Calculated properties

According to r2SCAN+rVV10, cubic TiPtSn(100) covered by cubic YSe(100) has a shortest interatomic distance across the interface of 2.68 Å and a potential step due to the interface dipole of -1.18 eV.